monoclinic Te₂As₂S (C2/m, monoclinic) / PET-OMat-S+D3(BJ) (machine-learned potential) (remark: doubtful: it relaxed to a cell whose proportions differ from the given one's by over 8%) / unit-cell volume: 500.8 Å³ / number of atoms in the cell: 20
cubic CeNi₄Hg (F4̄3m, cubic) / r2SCAN / volume of the unit cell (Z = 4): 346.1 Å³
rhombohedral La₄Zn₃Ga (R3̄m, rhombohedral) / PBEsol / volume of the unit cell (hexagonal axes): 604.5 Å³ / number of atoms in the cell: 24 / volume per atom: 25.19 Å³
orthorhombic Co₂O(PO₄) (Imma, orthorhombic) / r2SCAN+U / unit cell volume (32 atoms): 351.4 Å³
monoclinic Cd₄Sn₃GeAs₈ (C2, monoclinic) / r2SCAN / unit cell volume (32 atoms): 885.0 Å³
Y6In2O (Fm-3m) / PBEsol / unit-cell volume (Z = 4): 873.3 Å³
tetragonal Zr₃Cu₄Sn₄ (I4̄2m, tetragonal) / r2SCAN / unit cell volume: 465.3 Å³ / number of formula units Z: 2 / volume per atom: 21.15 Å³
tetragonal AgAl₃ (I4/mmm, tetragonal) / PBEsol / unit-cell volume: 131.5 Å³ / number of formula units Z: 2 / volume per atom: 16.44 Å³